First-principles data

At the DFT (r2SCAN) level, orthorhombic YRuSi2 (Cmcm) shows a cell volume V of 281.9 Å³ and a number of formula units Z of 4.